First-principles data

* AgInSO [P2/m]: DFT (r2SCAN) conventional cell volume 141.2 Å³, number of formula units Z 2
* K₃Ag [Fm-3m]: DFT (r2SCAN) volume of the unit cell 710.6 Å³, number of atoms in the cell 16
* ordered Zr₀.₅Ti₀.₅O₂ [P2₁/c]: DFT (r2SCAN) volume of the unit cell 139.0 Å³, number of atoms in the cell 12
* ZrIn [Cmcm]: DFT-PBEsol cell volume V (8 atoms) 175.8 Å³, volume per atom 21.98 Å³
* TaTi₃S₈ [P-3m1]: DFT (LDA) volume of the unit cell (Z = 1) 209.8 Å³
* GdBrCl [R3m]: HSE06+D3 unit-cell volume (hexagonal axes) 240.4 Å³, number of formula units Z 3
* Sr₂Mg₃O₅ [Immm]: DFT (r2SCAN) conventional cell volume (Z = 2) 258.1 Å³
* Na₃FeAs₂ [Ibam]: DFT-PBE unit cell volume (Z = 4) 558.0 Å³